Simulation summary

Within DFT (r2SCAN), Ca4Cu3Zn (space group Pmm2) is found to have an electron phonon coupling lambda of 0.27, a three lowest branches share of lambda of 30 %, a superconducting temperature of 0.00 K, a superconducting temperature anisotropic of 0.00 K, a Sommerfeld coefficient with phonon enhancement of 14 mJ/(K² mol of formula units) and a states of both spins at Fermi level of 0.59 per eV per atom.

Within DFT (r2SCAN), Sc3InCN (space group P-3m1) is found to have an electrons per atom (filled shells, Sc 3d) of 1.6, a band centre from the Fermi level (filled shells, Sc 3d) of -2.15 eV, an electrons per atom (filled shells, In 5s) of 1.2, a band centre from the Fermi level (filled shells, In 5s) of -4.97 eV, an electrons per atom (filled shells, In 5p) of 2.3 and a band centre from the Fermi level (filled shells, In 5p) of -2.09 eV.

EuYF5 (space group C2/c) was studied in DFT (r2SCAN), where its other spins edge below the valence band top equals 6.55 eV and its other spins edge above the conduction band bottom equals 0.19 eV.

Within hybrid DFT (HSE06), CsNa2TaO4 (space group I-42m) is found to have a theoretical least direct gap of 5.33 eV, a theoretical band gap with spin-orbit coupling of 5.27 eV and a theoretical least direct gap with spin-orbit coupling of 5.27 eV.

The (21-30) surface of YInO3 (space group P63cm) (ending in half a plane of O over 0.5 In (out of YInO), half a plane of O, YIn0.5O2 (out of YInO3) and YInO3, from the bulk band edges) was studied in DFT (r2SCAN), where its surface ionization energy equals 5.91 eV.

Within DFT (r2SCAN), the (001) facet of NiP (space group Pbca) (spin polarisation off) is found to have a surface energy of 0.95 J/m².

FeSn2 (space group I4/mcm) was studied in DFT (r2SCAN), where its rms displacement along one axis at 0 K (Fe) equals 0.043 Å and its rms displacement along one axis at 0 K (Sn) equals 0.037 Å.

Within r²SCAN + spin-orbit coupling, positive charge carriers (holes) in tetradymite Bi2Te2S (remark: The undoped crystal's own electrons and holes change the coefficient by 10 μV/K or more up to 10¹⁸ per cm³ at 300 K, up to 10¹⁹ at 600 K and up to 10²⁰ at 900 K, and the second set's often at heavier doping and lower temperature too. Those values, of which some even have their sign reversed, hang on the gap, and on giving electrons and holes the same relaxation time. r2SCAN usually makes a gap too narrow. HSE06 gives these bands a gap of 0.18 eV) is found to have a Seebeck coefficient at 900 K (doping 1e+20 per cm³) of 245 μV/K and a Seebeck coefficient at 900 K (doping 1e+21 per cm³) of 129 μV/K.

Within r²SCAN+U shifted to the HSE06 gap, MgCoTeO6 (space group P312) is found to have a refractive index at 589 nm (across c) of 2.49 and a refractive index at 589 nm (along c) of 2.18.

Mg2IrAl (space group P63/mmc) was studied in DFT (r2SCAN), where its states at Fermi level with spin-orbit coupling equals 0.50 per eV per atom and its cohesive energy with spin-orbit coupling equals 3.91 eV/atom.

Within r²SCAN+rVV10 with HSE06 band edges, the arsenic self-interstitial (As_i) in In2AsP (space group P-4m2) (at the chemical potential limit most favorable to the defect) is found to have a formation energy with Fermi level in mid gap of 2.59 eV.

Within DFT (r2SCAN), the (100) surface of Ba2NbWN5 (space group Cmc21) (ending in Ba2NbWN5 over Ba2NbWN5) is found to have an outer atoms move out from slab middle (Nb) of -0.43 Å and an outer atoms move out from slab middle (W) of -0.12 Å.

Within r²SCAN+rVV10 with dielectric-dependent hybrid r²SCAN band edges, P-4m2 InGaP2(100) [zincblende (110)] on I-42d ZnSnAs2(110) (remark: not checked against measurements) is found to have a valence offset (film less substrate) of -0.53 eV and a conduction offset (film less substrate) of 0.74 eV.

Within r²SCAN+rVV10, LiTl3Zr2Se6 (space group C2/m) is found to have an energy of formation of -1.17 eV per atom.

Within r²SCAN+U, CaLaAgFeO6 (space group Pc) is found to have an energy of formation of -2.10 eV per atom.

TlCd2SbO6 (space group R3) was studied in DFT (r2SCAN), where its hole mass (in the ab plane) equals 2.6 m_e and its hole mass (along c) equals 6.0 m_e.

Within r²SCAN + spin-orbit coupling, positive charge carriers (holes) in Ge2S3 (space group Pnma) (remark: The undoped crystal's own electrons and holes change the coefficient by 10 μV/K or more up to 10¹⁹ per cm³ at 600 K and up to 10¹⁹ at 900 K, and the second set's often at heavier doping and lower temperature too. Those values, of which some even have their sign reversed, hang on the gap, and on giving electrons and holes the same relaxation time. r2SCAN usually makes a gap too narrow. HSE06 gives these bands a gap of 0.99 eV) is found to have a Seebeck coefficient at 900 K (doping 1e+18 per cm³) of -70 μV/K, a Seebeck coefficient at 900 K (doping 1e+19 per cm³) of 120 μV/K, a Seebeck coefficient at 900 K (doping 1e+20 per cm³) of 255 μV/K and a Seebeck coefficient at 900 K (doping 1e+21 per cm³) of 90 μV/K.

Within hybrid DFT (HSE06), La3Pd4Hg4 (space group Immm) is found to have a volume of 23.4 Å³ per atom.

Within BEEF-vdW, SiTe2 (space group P63/mmc) is found to have an energy of formation of 0.31 eV per atom.

Within DFT (r2SCAN), the (001) surface of BaPtAuAl5 (space group Imm2) (ending in BaAl over 2 Al and Pt) is found to have a work function of 2.97 eV.

Within r²SCAN+rVV10 with HSE06 band edges, a TaO2 (100)/GaAs (110) stack (remark: this method failed a lab check: a barrier's change between two metals on one substrate) is found to have an electron barrier of 1.03 eV and a hole barrier of 0.27 eV.

In2Ga2PAs3 (space group P3m1) (+1.2% [0001] uniaxial strain) was studied in PET-OMAD-S (machine-learned potential), where its lowest optical phonon at the zone centre (negative if imaginary) equals 36.36 cm⁻¹.

Within hybrid DFT (HSE06), La2Rh3InGe4 (space group P-4m2) is found to have a theoretical band gap of 0.00 eV.

Within r²SCAN+rVV10, C17H14O3 (space group P-1) is found to have a volume of 9.0 Å³ per atom.